Computed values

CrMn2Fe2B5 [Cmcm]
functional: GGA-PBE
total magnetic moment: 7.38 μB per formula unit

PrPd2In [Fm-3m]
functional: GGA-PBEsol
remark: other calculations of this phase find no net moment
total magnetic moment per formula unit: 2.09 μB

Ni₂Ag₃ [R3̄m]
functional: r²SCAN+rVV10
remark: doubtful; another spin order may be lower
total spin moment per formula unit: 1.01 μB

BiNbMo₄O₁₆ [Pma2]
functional: r²SCAN
magnetic moment: 0.00 μB per formula unit

Pb₂MnSi₂O₇Br [P4bm]
functional: HSE
total magnetic moment: 0.00 μB per formula unit

V₅MoO₁₂ [I4₁md]
functional: r²SCAN+U
magnetic moment: 7.00 μB/formula unit

Zn2GaCr3Se8 [R-3m]
functional: r²SCAN
total spin moment: 0.00 μB per formula unit

CaCu₃ [R3̄m]
functional: r²SCAN
net moment per formula unit: 0.00 μB

LiMnP [P6̄2m]
functional: r²SCAN
net magnetic moment: 0.00 μB/formula unit

HfTiSn [P4/nmm]
functional: r²SCAN
magnetic moment: 0.00 μB per formula unit

MnV2O4 [Fd-3m]
functional: HSE
net magnetic moment: 3.00 μB/formula unit

Ba₃Hf₃O₆(BO₃)₂ [P6̄2m]
functional: r²SCAN
total spin moment: 0.00 μB per formula unit

UMoO₅ [Pcca]
functional: r²SCAN+U
net magnetic moment: 0.00 μB/formula unit

Rb2CrO3 [C2/c]
functional: r²SCAN
remark: the magnetic order is undecided
net magnetic moment: 2.00 μB per formula unit

BiMnSnO₆ [Pc]
functional: r²SCAN+U
M_tot per f.u.: 0.00 μB

HgIn₂O₄ [Fd3̄m]
functional: r²SCAN+rVV10
net magnetic moment: 0.00 μB per formula unit